Computed values

Formula; Space group; Functional; Theoretical least direct gap [eV]; Theoretical band gap with spin-orbit coupling [eV]; Theoretical least direct gap with spin-orbit coupling [eV]
potassium magnesium mercury fluoride K3Mg2HgF9; P-3m1; HSE06; 5.62; 5.43; 5.49